Simulation summary

InNTi₂ MAX phase was studied in r2SCAN with the coupling to phonons, where its electronic heat capacity coefficient γ_el (r2SCAN functional) equals 7.30 mJ/(mol K²).
Within hybrid DFT (HSE06), Cd(C₂H₆OS)₂(SCN)₂ (P1̄, no. 2) is found to have a calculated smallest direct band-gap energy E_g,dir of 5.21 eV and a calculated SOC-corrected band gap of 5.21 eV.
LaPdSb (F4̄3m, no. 216) was studied in r2SCAN+rVV10, where its electron effective mass m* equals 0.54 m_e.
ReH7C2O5 (P-1) was studied in r2SCAN+rVV10, where its elastic constant C44 equals 13.4 GPa, its elastic constant C55 equals 8.5 GPa, its elastic constant C66 equals 9.4 GPa, its elastic constant C14 equals -0.7 GPa, its elastic constant C15 equals -4.7 GPa and its elastic constant C16 equals 0.1 GPa.